Simulation summary

compound  symmetry  system  functional  remark  result
PdNiNb2  P4/mmm, #123  -  r²SCAN  -  plasma energy 5.76 eV; rms Fermi velocity ⟨v_F²⟩^(1/2) 4.59 ×10⁵ m/s; ρλ 7.28 ×10⁻¹⁶ Ω m²; lowest free-carrier plasma energy 5.28 eV; maximum plasma energy ħω_p 5.99 eV; ρ × λ (best axis) 6.94 ×10⁻¹⁶ Ω m²
telluronevskite (Bi3TeSe2)  -  -  r²SCAN+rVV10  metallic, and in good metals electrons carry most of the heat  K/μ 1.82; compressional wave velocity 2.78 km/s; shear sound velocity 1.56 km/s; mean acoustic wave velocity 1.74 km/s; Debye temp. 164 K; amorphous limit of the lattice thermal conductivity 0.33 W m⁻¹ K⁻¹
Ba2InO3F  P4/nmm  -  PET-OMAD-S (machine-learned potential)  -  atomic volume 17.2 A^3/atom
CsCl-type RhMn  -  -  r²SCAN  -  imaginary part of the dielectric constant due to interband transitions at 0.5 eV 87; imaginary part of the dielectric constant due to interband transitions at 0.75 eV 51; imaginary part of the dielectric constant due to interband transitions at 1 eV 44; imaginary part of the dielectric constant due to interband transitions at 1.25 eV 31; imaginary part of the dielectric constant due to interband transitions at 1.5 eV 29; imaginary part of the dielectric constant due to interband transitions at 2 eV 26
Al2MgSe2S2  R-3m, #166  -  r²SCAN+rVV10 and r²SCAN  -  conduction-band Fröhlich electron–phonon coupling constant 0.997; polaron binding energy for electrons 45 meV; polaronic electron mass 0.54 m_0; Fröhlich α (holes) 2.53; hole polaron binding energy 120 meV; averaged LO-phonon energy ELO 45 meV
TcRhAcO6  P312, #149  -  r²SCAN shifted to the HSE06 gap  -  refractive index in the long-wavelength limit 3.02; electronic contribution to the dielectric constant 9.13; index of refraction at 589 nm 1.92; long-wavelength Δn 0.862; 589 nm birefringence 0.623; optical absorption edge at 1 μm⁻¹ (direct transitions only) 1.29 eV
Mn2MoTa3  P4/mmm, #123  -  r²SCAN  -  incompressibility 243 GPa
Ga4Zn5Ca2Sr  C2, #5  -  PET-OMat-S (machine-learned potential)  -  formation energy -0.32 eV per atom
NiErGe3  Cmmm, #65  -  r²SCAN  -  Er-5d N(EF) per eV per Er atom 0.41; Ni-3d N(EF) per eV per Ni atom 0.27; Ge-4s N(EF) per eV per Ge atom 0.023; Ge-4p N(EF) per eV per Ge atom 0.14
Sb  Im-3m  -  r²SCAN+rVV10  -  DOS(EF) (with SOC) 0.59 per eV per atom
BaCs2As2O6  C2/m, #12  -  r²SCAN shifted to the HSE06 gap  -  optical absorption edge at 1 μm⁻¹ (direct transitions only) 5.26 eV; calculated onset energy in excess of the band gap Eg 0.01 eV; optical absorption edge at 10 μm⁻¹ (direct transitions only) 5.39 eV; 589 nm absorption coefficient due to k-conserving transitions 0.00 per μm; ideal PCE at 0.5 μm absorber thickness (direct transitions only) 0.0 %
TbRbTe2  R-3m, #166  -  r²SCAN+rVV10 shifted to the HSE06 gap  -  refractive index in the long-wavelength limit 2.47; electronic contribution to the dielectric constant 6.09; index of refraction at 589 nm 2.75; long-wavelength Δn 0.154; 589 nm birefringence 0.274; optical absorption edge at 1 μm⁻¹ (direct transitions only) 2.91 eV
amorphous germanium-antimony-selenium (5 at.% Ge, 39 at.% Sb and 56 at.% Se)  -  -  r²SCAN+rVV10  a learned potential made the glass; this method failed its lab check; its conductivities tend to be low  Allen-Feldman thermal conductivity at 300 K 0.165 W m⁻¹ K⁻¹; 300 K thermal diffusivity 0.127 mm²/s
Cs2GeF6  Fm-3m, #225  -  r²SCAN  -  one-dimensional rms displacement of Cs atoms at 0 K 0.049 Å; one-dimensional rms displacement of Ge atoms at 0 K 0.045 Å; one-dimensional rms displacement of F atoms at 0 K 0.073 Å
Hf4Co3Ir  R-3m  -  r²SCAN  -  density of electronic states at εF 0.40 per eV per atom
MnReC  P6_3mc, #186  -  r²SCAN  -  density ρ 13.48 g/cc; energy relative to competing phases 198 meV/atom; cohesive energy (E_coh) 6.01 eV per atom; density of states at the Fermi level 0.32 per eV per atom
BiFexAl1−xO3 (x = 0.625)  R3c, #161  randomly substituted solid solution  r²SCAN+U  -  mean abs. μ_spin in Fe spheres 3.90 μB; mean abs. μ_spin in O spheres 0.06 μB
MoVTi2C4  C2/m, #12  -  GGA-PBEsol  -  minimum optical phonon frequency ω_min at the Γ point (imaginary modes negative) 182.7 cm-1
Ga2V3TiC2  P3m1, #156  -  r²SCAN  -  ħω_max 89 meV
Pd4MgBa2Sb3  P-4m2, #115  -  r²SCAN  -  Mg NQCC (absolute value) 6.38 MHz; highest nuclear quadrupole resonance frequency of magnesium 1.91 MHz
Be4Si11H21  P-1  -  an independent-particle absorption spectrum (r²SCAN, shifted to HSE06's gap)  -  calculated absorption onset relative to the band gap 0.25 eV; 589 nm birefringence 0.507; index of refraction at 589 nm 2.14
Au5Cu2Pt  Pbam, #55  -  r²SCAN  -  absorptive part ε2 of the interband dielectric function averaged from 800 to 2500 nm 36
LaMg5  Cmmm  -  r²SCAN  -  density of electronic states at εF 0.62 per eV per atom
V2BaO6  C222, #21  -  r²SCAN  -  hull distance 0.0 meV/atom; cohesive energy (E_coh) 6.00 eV per atom; density ρ 3.92 g/cc